According to r²SCAN, SnCdLi₂S₄ (Pmn2₁, No. 31) has a unit cell volume (16 atoms) of 365.4 Å³. According to PET-OMat-S (machine-learned potential), AlLa₃Ge (Pm-3m, No. 221) has a unit cell volume (5 atoms) of 187.7 Å³. According to PBEsol, In₅BN₅As (Cm, No. 8) (remark: doubtful: the cells may differ in a second way, such as a distortion that only some of them made, so their differences needn't come from the stated change) has a unit cell volume of 392.0 Å³, a number of formula units Z of 2 and a volume per atom of 16.33 Å³. At the r2SCAN+rVV10 level, PdBrCl (P-1) shows a unit cell volume of 149.2 Å³ and a number of formula units Z of 2. At the vdW-DF3-opt1 level, AlAg₂F₅ (I4mm, No. 107) (remark: doubtful: this method may have relaxed the cell to another structure than the given one) shows a unit cell volume of 216.8 Å³, a number of formula units Z of 2 and a volume per atom of 13.55 Å³. According to MS-B86bl, AlGaLu₃N₅ (I4mm, No. 107) has a unit cell volume of 244.0 Å³, a number of atoms in the cell of 20 and a volume per atom of 12.20 Å³. At the PBEsol+D3(BJ) level, LiNa₂F₃ (P-3m1, No. 164) shows a unit cell volume (6 atoms) of 63.12 Å³ and a volume per atom of 10.52 Å³. At the PBEsol level, BiAlS3 (R3c) shows a unit cell volume (hexagonal axes) of 628.1 Å³ and a number of formula units Z of 6. According to LAK, B1 lanthanum nitride has a unit cell volume (8 atoms) of 153.6 Å³ and a volume per atom of 19.20 Å³. At the r2SCAN+D3(BJ)-ATM+SOC level, ordered In₂.₅Ga₀.₅AsBi₂ (C2, No. 5) shows a unit cell volume (24 atoms) of 803.0 Å³. At the PBE level, Al₂Fe₆Ho₃ (Im-3m, No. 229) shows a unit cell volume of 722.0 Å³ and a number of formula units Z of 4. At the OFR2 level, ZrVGe (P4/nmm) shows a unit cell volume (6 atoms) of 99.57 Å³ and a volume per atom of 16.59 Å³. At the r²SCAN level, RuBa₂O₃ (Immm, No. 71) shows a unit cell volume (12 atoms) of 211.0 Å³. According to PBEsol, antiperovskite Sc3BIn (Pm-3m) has a unit cell volume (5 atoms) of 99.82 Å³ and a volume per atom of 19.96 Å³. At the LDA level, NiPdBaSi (R3m, No. 160) shows a unit cell volume (hexagonal axes) of 241.8 Å³, a number of atoms in the cell of 12 and a volume per atom of 20.15 Å³. At the HSE06+D3 level, AlLiNaRbAs₂ (Pbcm, No. 57) shows a unit cell volume of 524.6 Å³, a number of formula units Z of 4 and a volume per atom of 21.86 Å³. At the rev-vdW-DF2 level, AlBN₂ (Pc, No. 7) shows a unit cell volume of 72.79 Å³, a number of formula units Z of 2 and a volume per atom of 9.098 Å³. According to r²SCAN, WNb₂Zr₃N₆ (P3m1, No. 156) has a unit cell volume (Z = 1) of 134.4 Å³. According to WC, ThCr2Si2-type Rh₂BaAs₂ (I4/mmm, No. 139) has a unit cell volume of 209.8 Å³ and a number of formula units Z of 2. According to PBEsol, Hg₄Zn₃STe₆ (Cm, No. 8) has a unit cell volume (Z = 2) of 840.0 Å³ and a volume per atom of 30.00 Å³. At the r²SCAN level, AlPt₇Sr₂P₃ (I-4m2, No. 119) shows a unit cell volume of 451.4 Å³ and a number of formula units Z of 2. According to r²SCAN, AlCaAs (I4/mmm, No. 139) has a unit cell volume of 257.6 Å³ and a number of formula units Z of 4. According to rev-vdW-DF2, rubidium tin bromide (Pnma, No. 62) has a unit cell volume (20 atoms) of 685.2 Å³. At the r2SCAN+D4 level, Nb₂OCl₇ (P-1, No. 2) shows a unit cell volume (Z = 2) of 503.4 Å³. According to r²SCAN, InAg₂AuSc₄ (R-3m, No. 166) has a unit cell volume (hexagonal axes, Z = 3) of 489.0 Å³. At the mBEEF level, ordered K₂Se₀.₅Te₀.₅ (R-3m, No. 166) shows a unit cell volume (hexagonal axes) of 757.3 Å³ and a number of atoms in the cell of 18. At the PBEsol level, CdBeSe₂ (Pmn2₁, No. 31) shows a unit cell volume (8 atoms) of 174.0 Å³ and a volume per atom of 21.75 Å³. At the MS-B86bl level, RuNbAs (F-43m, No. 216) shows a unit cell volume of 208.0 Å³ and a number of formula units Z of 4. At the PBEsol level, ordered FeNi₆In₀.₅Ga₀.₅ (I4/mmm, No. 139) shows a unit cell volume (32 atoms) of 356.9 Å³. At the SG4 level, chalcopyrite zinc tin phosphide shows a unit cell volume (Z = 4) of 354.5 Å³ and a volume per atom of 22.16 Å³. At the PBE+D3(BJ) level, gamma-indium monoselenide (R3m, No. 160) shows a unit cell volume (hexagonal axes, Z = 6) of 351.9 Å³. At the rVV10 level, silver(II) hexafluoroantimonate (P-1, No. 2) shows a unit cell volume (15 atoms) of 217.2 Å³ and a volume per atom of 14.48 Å³.